Computed values

With r²SCAN+rVV10, we obtain for tetragonal AsCoK in No. 129 a conventional cell volume (6 atoms) of 151.4 Å³.